When ZnTl2 (I4/mcm) is calculated with PET-OMat-S (machine-learned potential), the unit cell volume is 312.6 Å³ and the number of atoms in the cell is 12.
We ran MACE-MPA-0 (machine-learned potential) on LiLuCl₄ (#88) and found that its unit cell volume is 540.5 Å³ and its number of atoms in the cell is 24.
We ran r²SCAN on AgBiOSe (#129) and found that its unit cell volume (8 atoms) is 152.6 Å³.
We ran optB88-vdW on Sr6SbAs2Br3 (C2/m) and found that its unit cell volume (Z = 2) is 824.2 Å³.